C15 Co2Hf (Fd-3m) by DFT (r2SCAN) → total spin moment 2.0 μB per formula unit
rhombohedral PdIr3Co2Fe2 (R3m) by DFT (r2SCAN) → total spin moment 14.27 μB per formula unit
orthorhombic NbBiO3 (Pmma) by r2SCAN+rVV10 → total spin moment 0.00 μB per formula unit
monoclinic cadmium monouranate (P2_1/c) by r2SCANh → total spin moment 0.00 μB per formula unit